{"compound": "Na2SnH2F8", "space_group": "#12", "method": "r2SCAN", "n(F 2p) per atom summed over filled states": 5.6, "occupied F 2p band center relative to the valence band maximum [eV]": -1.25}
{"compound": "Rh2ZnIn", "space_group": "P4/mmm", "method": "r2SCAN", "n(In 5p) per atom summed over filled states": 2.2, "barycentre of the filled part of the In 5p band referenced to the Fermi energy [eV]": -3.86}
{"compound": "Rb4K3AgF8", "space_group": "R-3m", "method": "r2SCAN", "n(F 2p) per atom summed over filled states": 5.8, "occupied F 2p band center relative to the valence band maximum [eV]": -2.07}
{"compound": "C12H12CoN10O10S2", "space_group": "#2", "method": "r2SCAN+rVV10", "n(N 2p) per atom summed over filled states": 2.9, "occupied N 2p band center relative to the valence band maximum [eV]": -6.21, "n(H 1s) per atom summed over filled states": 0.7, "occupied H 1s band center relative to the valence band maximum [eV]": -7.74, "n(S 3p) per atom summed over filled states": 0.9, "occupied S 3p band center relative to the valence band maximum [eV]": -8.01}
{"compound": "lanthanum magnesium titanate (La2MgTiO6)", "space_group": "#148", "method": "r2SCAN", "n(La 5d) per atom summed over filled states": 1.1, "occupied La 5d band center relative to the valence band maximum [eV]": -2.47, "n(La 4f) per atom summed over filled states": 0.2, "occupied La 4f band center relative to the valence band maximum [eV]": -1.55, "n(Ti 3d) per atom summed over filled states": 1.9, "occupied Ti 3d band center relative to the valence band maximum [eV]": -2.96}
{"compound": "Nb5Cu4Ge4", "space_group": "#87", "method": "r2SCAN", "n(Ge 4p) per atom summed over filled states": 3.1, "barycentre of the filled part of the Ge 4p band referenced to the Fermi energy [eV]": -3.85}
{"compound": "Sr2MnSbSe5", "space_group": "#36", "method": "r2SCAN+rVV10", "n(Mn 3d) per atom summed over filled states": 5.3, "barycentre of the filled part of the Mn 3d band referenced to the Fermi energy [eV]": -2.94, "n(Sb 5s) per atom summed over filled states": 1.9, "barycentre of the filled part of the Sb 5s band referenced to the Fermi energy [eV]": -8.35, "n(Sb 5p) per atom summed over filled states": 2.4, "n(Se 4p) per atom summed over filled states": 4.9}
{"compound": "SrAgO2", "space_group": "#123", "method": "r2SCAN", "n(Ag 4d) per atom summed over filled states": 9.4, "barycentre of the filled part of the Ag 4d band referenced to the Fermi energy [eV]": -4.28, "n(O 2p) per atom summed over filled states": 5.2, "barycentre of the filled part of the O 2p band referenced to the Fermi energy [eV]": -2.73}
{"compound": "RbPdH3", "space_group": "P63/mmc", "method": "r2SCAN", "n(Rb 4p) per atom summed over filled states": 6.0, "barycentre of the filled part of the Rb 4p band referenced to the Fermi energy [eV]": -12.47, "n(Pd 4d) per atom summed over filled states": 9.2, "barycentre of the filled part of the Pd 4d band referenced to the Fermi energy [eV]": -3.92, "n(H 1s) per atom summed over filled states": 1.2, "barycentre of the filled part of the H 1s band referenced to the Fermi energy [eV]": -5.26}
{"compound": "PtGa", "space_group": "Pnma", "method": "r2SCAN", "n(Pt 5d) per atom summed over filled states": 9.0, "barycentre of the filled part of the Pt 5d band referenced to the Fermi energy [eV]": -3.66, "n(Ga 4s) per atom summed over filled states": 1.2, "barycentre of the filled part of the Ga 4s band referenced to the Fermi energy [eV]": -6.77, "n(Ga 4p) per atom summed over filled states": 2.0, "barycentre of the filled part of the Ga 4p band referenced to the Fermi energy [eV]": -4.09}
{"compound": "Ac(CN2)F", "space_group": "#11", "method": "r2SCAN", "n(Ac 6d) per atom summed over filled states": 1.0, "occupied Ac 6d band center relative to the valence band maximum [eV]": -4.01, "n(Ac 5f) per atom summed over filled states": 0.4, "occupied Ac 5f band center relative to the valence band maximum [eV]": -3.59, "n(C 2p) per atom summed over filled states": 1.9, "occupied C 2p band center relative to the valence band maximum [eV]": -4.59}
{"compound": "Hf8NiIr3", "space_group": "#21", "method": "r2SCAN", "n(Hf 5d) per atom summed over filled states": 3.0, "barycentre of the filled part of the Hf 5d band referenced to the Fermi energy [eV]": -2.16, "n(Ni 3d) per atom summed over filled states": 8.8, "barycentre of the filled part of the Ni 3d band referenced to the Fermi energy [eV]": -2.46, "n(Ir 5d) per atom summed over filled states": 7.9, "barycentre of the filled part of the Ir 5d band referenced to the Fermi energy [eV]": -3.67}